Within r2SCAN+rVV10, amorphous Al₀.₅Nb₀.₃₅Ti₀.₁₅O₁.₉₃ (remark: a learned potential made the glass) is found to have a Cahill–Pohl κ_min at 300 K of 1.1 W/mK, a Cahill minimum lattice thermal conductivity κ_min at high temperature of 1.4 W/mK, a compressional wave velocity of 6.14 km/s and a vT of 3.34 km/s.
amorphous silicon aluminum oxynitride (Si₀.₈₈Al₀.₁₂O₁.₀₃₁N₀.₆₀₆) was studied in r2SCAN+rVV10 (remark: a learned potential made the glass), where its Cahill–Pohl κ_min at 300 K equals 1.4 W/mK, its Cahill minimum lattice thermal conductivity κ_min at high temperature equals 1.8 W/mK, its compressional wave velocity equals 7.82 km/s and its vT equals 4.57 km/s.
Within r2SCAN+rVV10, amorphous As-Se-Ge (40 at.% Se and 20 at.% Ge, balance As) (remark: a learned potential made the glass; its conductivities tend to be high) is found to have a Cahill–Pohl κ_min at 300 K of 0.32 W/mK, a Cahill minimum lattice thermal conductivity κ_min at high temperature of 0.33 W/mK, a compressional wave velocity of 2.61 km/s and a vT of 1.43 km/s.
amorphous CH (1.605 g/cc) was studied in r2SCAN+rVV10 (remark: a learned potential made the glass), where its Cahill–Pohl κ_min at 300 K equals 1.7 W/mK, its Cahill minimum lattice thermal conductivity κ_min at high temperature equals 2.5 W/mK, its compressional wave velocity equals 7.86 km/s and its vT equals 4.06 km/s.
Within r2SCAN+rVV10, amorphous Ge44Sb20As6Te30 (remark: a learned potential made the glass; its conductivities tend to be high) is found to have a Cahill–Pohl κ_min at 300 K of 0.35 W/mK, a Cahill minimum lattice thermal conductivity κ_min at high temperature of 0.36 W/mK, a compressional wave velocity of 2.89 km/s and a vT of 1.62 km/s.
amorphous Sb20Te66Se14 was studied in r2SCAN+rVV10 (remark: a learned potential made the glass; its conductivities tend to be high), where its Cahill–Pohl κ_min at 300 K equals 0.23 W/mK, its Cahill minimum lattice thermal conductivity κ_min at high temperature equals 0.24 W/mK, its compressional wave velocity equals 2.18 km/s and its vT equals 1.17 km/s.
amorphous Al₀.₆₈Ti₀.₂Si₀.₁₂O₁.₆₆ was studied in r2SCAN+rVV10 (remark: a learned potential made the glass), where its Cahill–Pohl κ_min at 300 K equals 1.4 W/mK, its Cahill minimum lattice thermal conductivity κ_min at high temperature equals 1.8 W/mK, its compressional wave velocity equals 7.51 km/s and its vT equals 4.07 km/s.
amorphous Sn₀.₆₂Zn₀.₂₄Hf₀.₁₄O₁.₇₆ was studied in r2SCAN+rVV10 (remark: a learned potential made the glass), where its Cahill–Pohl κ_min at 300 K equals 0.95 W/mK, its Cahill minimum lattice thermal conductivity κ_min at high temperature equals 1.1 W/mK, its compressional wave velocity equals 5.09 km/s and its vT equals 2.61 km/s.
Within r2SCAN+rVV10, amorphous In59Hf30Sn11 oxide (remark: a learned potential made the glass) is found to have a Cahill–Pohl κ_min at 300 K of 0.87 W/mK, a Cahill minimum lattice thermal conductivity κ_min at high temperature of 0.96 W/mK, a compressional wave velocity of 4.74 km/s and a vT of 2.39 km/s.
amorphous Hf₀.₅₉Ti₀.₂₄Ta₀.₁₇O₂.₀₈ was studied in r2SCAN+rVV10 (remark: a learned potential made the glass), where its Cahill–Pohl κ_min at 300 K equals 0.94 W/mK, its Cahill minimum lattice thermal conductivity κ_min at high temperature equals 1.0 W/mK, its compressional wave velocity equals 4.88 km/s and its vT equals 2.55 km/s.
amorphous silicon magnesium oxynitride (Si₀.₉₂Mg₀.₀₈O₁.₄₆₉N₀.₃₀₁) was studied in r2SCAN+rVV10 (remark: a learned potential made the glass), where its Cahill–Pohl κ_min at 300 K equals 1.2 W/mK, its Cahill minimum lattice thermal conductivity κ_min at high temperature equals 1.4 W/mK, its compressional wave velocity equals 6.56 km/s and its vT equals 3.91 km/s.
amorphous Sn36Zr26Mg20Ga18 oxide was studied in r2SCAN+rVV10 (remark: a learned potential made the glass), where its Cahill–Pohl κ_min at 300 K equals 1.0 W/mK, its Cahill minimum lattice thermal conductivity κ_min at high temperature equals 1.2 W/mK, its compressional wave velocity equals 5.62 km/s and its vT equals 2.92 km/s.